monoclinic Hg₂SeS (space group C2/m) was studied in r2SCAN, where its conventional cell volume equals 399.7 Å³ and its number of formula units Z equals 4.
tetragonal TiSnO₄ (space group I4̄m2) was studied in rigid-ion Morse (force field), where its conventional cell volume equals 147.8 Å³ and its number of formula units Z equals 2.
Within PBEsol, tetragonal Sr₂TiMnO₆ (space group P4/mmm) is found to have a conventional cell volume of 112.6 Å³ and a number of formula units Z of 1.
rhombohedral AgScS₂ (space group R3̄m) was studied in r2SCAN, where its conventional cell volume (hexagonal axes) equals 233.2 Å³ and its number of formula units Z equals 3.
Within PBEsol, WS3 (space group Pm-3m) is found to have a conventional cell volume (4 atoms) of 99.74 Å³.
Within r2SCAN, SrTiInSi2 (space group P-1) is found to have a conventional cell volume of 1761 Å³ and a number of atoms in the cell of 80.
Within r2SCAN, orthorhombic dicalcium silicide is found to have a conventional cell volume (Z = 4) of 330.5 Å³ and a volume per atom of 27.54 Å³.
hexagonal Zr₄AlN₃ (space group P6₃/mmc) was studied in PBE, where its conventional cell volume equals 228.9 Å³ and its number of atoms in the cell equals 16.
Within r2SCAN+D3(BJ)-ATM, MgCl2 (space group Pnnm) is found to have a conventional cell volume (Z = 2) of 127.9 Å³.
orthorhombic NaRu₂GeN (space group Cmcm) was studied in r2SCAN, where its conventional cell volume equals 302.8 Å³ and its number of atoms in the cell equals 20.
3R-CaSi2 (space group R-3m) was studied in PBE, where its conventional cell volume (hexagonal axes) equals 203.4 Å³ and its number of atoms in the cell equals 9.
Within r2SCAN, hexagonal vanadium monophosphide (space group P6̄m2) is found to have a conventional cell volume of 26.51 Å³ and a number of atoms in the cell of 2.
auricupride (Cu₃Au) was studied in AM05, where its conventional cell volume (Z = 1) equals 51.15 Å³.
Within r2SCAN-L, fluorite hafnium(IV) oxide is found to have a conventional cell volume (12 atoms) of 128.3 Å³.
Within r2SCAN+SOC, Zr3TiPd12 (space group P-3m1) is found to have a conventional cell volume of 251.1 Å³, a number of formula units Z of 1 and a volume per atom of 15.69 Å³.
Within r2SCAN, Ca2Mn2Ni15 (space group R-3m) is found to have a conventional cell volume (hexagonal axes) of 723.3 Å³ and a number of atoms in the cell of 57.
tetragonal Y₂CuZnP₂O₂ (space group P4̄m2) was studied in PBEsol+U, where its conventional cell volume (8 atoms) equals 121.9 Å³.
AlB2-type VB2 (space group P6/mmm) was studied in r2SCAN, where its conventional cell volume (Z = 1) equals 23.26 Å³.
Within PBE, hexagonal Ag₄GeTe₃ (space group P6₃/mmc) is found to have a conventional cell volume of 413.0 Å³ and a number of formula units Z of 2.
delafossite palladium cobalt oxide was studied in PBE0, where its conventional cell volume (hexagonal axes, 12 atoms) equals 122.0 Å³.
Within MS1, NaCl-type plutonium monoarsenide is found to have a conventional cell volume (8 atoms) of 192.8 Å³ and a volume per atom of 24.10 Å³.
orthorhombic Sr₅Ca₂Sn₃N₂ (space group Cmmm) was studied in r2SCAN, where its conventional cell volume equals 662.2 Å³ and its number of atoms in the cell equals 24.
tetragonal CsMg₄P₂As (space group P4/mmm) was studied in SevenNet-0+D3(BJ) (machine-learned potential), where its conventional cell volume (Z = 1) equals 198.8 Å³.
triclinic NiV₁₁O₁₈ (space group P1) was studied in r2SCAN+U, where its conventional cell volume (Z = 1) equals 302.7 Å³ and its volume per atom equals 10.09 Å³.
Within PBEsol, cubic W₃Sn (space group Pm3̄n) is found to have a conventional cell volume of 132.1 Å³ and a number of atoms in the cell of 8.
orthorhombic MnAg₅ (space group Cmmm) was studied in HSE06, where its conventional cell volume equals 211.8 Å³ and its number of formula units Z equals 2.
monoclinic Li₄CoTiO₆ (space group C2/m) was studied in r2SCAN+U, where its conventional cell volume equals 403.2 Å³ and its number of formula units Z equals 4.
Na2BaFeV2O8 (space group P-3m1) was studied in PBEsol, where its conventional cell volume (Z = 1) equals 185.3 Å³.
Within r2SCAN, C15 CaNi₂ is found to have a conventional cell volume (Z = 8) of 361.0 Å³.
Within PBEsol, HfSeCl2 (space group R3m) is found to have a conventional cell volume (hexagonal axes, Z = 3) of 235.6 Å³.
monoclinic rubidium bisulfide (space group P2₁/m) was studied in r2SCAN, where its conventional cell volume (6 atoms) equals 159.5 Å³.
layered lithium cobalt dioxide (space group R3̄m) was studied in PBE+U, where its conventional cell volume (hexagonal axes) equals 99.97 Å³ and its number of formula units Z equals 3.